Simulation summary

W₄NbMoC₆ (Cm)
functional: DFT (r2SCAN)
volume of the unit cell: 254.9 Å³
number of atoms in the cell: 24

BaAl₂O₄ (barium aluminate) (P6₃22)
functional: rigid-ion Morse (force field)
volume of the unit cell (14 atoms): 206.7 Å³

MgAgGaTe3 (Cm)
functional: DFT (r2SCAN)
volume of the unit cell: 381.2 Å³
number of formula units Z: 2

Ca₃At₄I₂ (P1̄)
functional: PET-MAD-S 1.6+D3(BJ) (machine-learned potential)
volume of the unit cell: 374.3 Å³
number of formula units Z: 1
volume per atom: 41.59 Å³

PbTe3 (P4/nmm)
functional: optPBE-vdW
volume of the unit cell (Z = 2): 277.4 Å³

Sr₇Y₅Os₄O₂₄ (P1)
functional: DFT (r2SCAN)
volume of the unit cell: 545.6 Å³
number of atoms in the cell: 40

EuSe (europium selenide) (Fm3̄m)
functional: MACE-MPA-0 (machine-learned potential)
volume of the unit cell: 229.5 Å³
number of atoms in the cell: 8

CaBr₂·2H₂O (C2/m)
functional: r²SCAN+rVV10
volume of the unit cell: 295.0 Å³
number of atoms in the cell: 18

Sc₂S₂Se (R3̄m)
functional: r²SCAN+rVV10+SOC
volume of the unit cell (hexagonal axes, 15 atoms): 336.2 Å³

KInBr₂ (R3̄m)
functional: r²SCAN+rVV10
volume of the unit cell (hexagonal axes, Z = 3): 424.4 Å³

TaVCSe2 (P3m1)
functional: r²SCAN+rVV10
volume of the unit cell (5 atoms): 80.98 Å³

CuInSn (P4/nmm)
functional: PET-OMat-S (machine-learned potential)
volume of the unit cell (6 atoms): 133.1 Å³
volume per atom: 22.19 Å³

Zr6N6Te2S (P-31m)
functional: PET-OMAD-S (machine-learned potential)
volume of the unit cell (Z = 1): 236.0 Å³

InBN₂ (I4̄2d)
functional: PET-OMAD-S (machine-learned potential)
volume of the unit cell (Z = 4): 152.8 Å³

AlB3As4 (Pmm2)
functional: GFN1-xTB (tight binding)
volume of the unit cell (16 atoms): 284.6 Å³

SnSi₃C₂Ge₂ (Pm)
functional: PET-MAD-S 1.6 (machine-learned potential)
volume of the unit cell: 262.3 Å³
number of atoms in the cell: 16
volume per atom: 16.39 Å³